Simulation summary

[r2SCAN with HSE06 band edges] CaAl2 on GaN(000-1) (remark: this method failed its lab check): Schottky barrier height for electrons = 0.43 eV, Schottky barrier height for holes = 2.72 eV
[r2SCAN+rVV10 with HSE06 band edges] tetragonal Hf3Ge(100) contact to tetragonal WO3(001) (remark: this method failed a lab check: a barrier's change between two metals on one substrate): Schottky barrier height for electrons = -0.82 eV, Schottky barrier height for holes = 2.48 eV
[r2SCAN with HSE06 band edges] Nb3Ga2/Ge(001) (remark: this method failed its lab check): Schottky barrier height for electrons = 0.57 eV, Schottky barrier height for holes = 0.09 eV
[r2SCAN with HSE06 band edges] Zr2Rh on c-BN(110) (remark: this method failed its lab check): Schottky barrier height for electrons = 3.19 eV, Schottky barrier height for holes = 2.59 eV
[r2SCAN with hybrid band edges] a-Ti0.8Ga0.2O1.9/InGaAs2 insulator-semiconductor interface (remark: a learned potential made the glass; this method failed its lab check): E_c(Ti0.8Ga0.2O1.9) - E_c(InGaAs2) = 1.596 eV, E_v(InGaAs2) - E_v(Ti0.8Ga0.2O1.9) = 2.717 eV
[r2SCAN+rVV10 with HSE06 band edges] hexagonal V2AlC(0001) contact to rock-salt MgO(100) (remark: this method failed a lab check: a barrier's change between two metals on one substrate): Schottky barrier height for electrons = 2.62 eV, Schottky barrier height for holes = 4.08 eV
[r2SCAN+rVV10 with HSE06 band edges] Au(001) on CdF2(111): Schottky barrier height for electrons = 1.09 eV
[r2SCAN with HSE06 band edges] Ca5Si3/Si(110), with segregated In (remark: this method failed its lab check): Schottky barrier height for electrons = 0.70 eV, Schottky barrier height for holes = 0.42 eV
[r2SCAN+rVV10 with HSE06 band edges] fluorite-type PrH2(111) contact to cubic YN(100) (remark: this method failed a lab check: a barrier's change between two metals on one substrate; 4f levels left out): Schottky barrier height for electrons = -0.29 eV, Schottky barrier height for holes = 1.35 eV
[r2SCAN+rVV10 with HSE06 band edges] Na(110) on YAlO3(100): Schottky barrier height for electrons = 2.23 eV
[r2SCAN with HSE06 band edges] Ti/ZnTe(001) (remark: this method failed a lab check: a barrier's change between two contacts on one III–V crystal; this method failed a lab check: a barrier's change between two nitrides or other such compounds on Si or Ge): Schottky barrier height for electrons = 1.13 eV, Schottky barrier height for holes = 0.828 eV